First-principles data

trigonal ZrSeTe (P3m1), nanosheet, 2-layer slab
functional: PBE+D3(BJ)
cleavage energy: 0.51 J/m²

monoclinic Hf₂TiS₃Se₃ (Cm), nanosheet, 1-layer
functional: r2SCAN+D3(BJ)
cleavage energy: 0.35 J/m²